DFT results

a cubic silicon(110)/orthorhombic yttrium orthoaluminate (001) junction was studied in r²SCAN+rVV10, where its W_sep equals 2.08 J/m^2, its shortest interfacial contact distance equals 1.77 Å and its interface dipole potential step ΔV equals 2.30 eV.
PdAg5Au2 (space group Cm, monoclinic) was studied in DFT (r2SCAN), where its absorptive part ε2 of the interband dielectric function averaged from 800 to 2500 nm equals 28.
LaCoRuGe2 (space group I-4m2, tetragonal) was studied in DFT (r2SCAN), where its elastic constant C11 equals 227 GPa, its elastic constant C12 equals 91.8 GPa, its elastic constant C13 equals 80.0 GPa, its elastic constant C33 equals 151 GPa, its elastic constant C44 equals 77.6 GPa and its elastic constant C66 equals 90.6 GPa.
Within optB88-vdW, CdHg4Se3Te2 (space group Imm2, orthorhombic) (remark: without LO-TO splitting) is found to have a highest optical phonon frequency at Γ of 177 1/cm.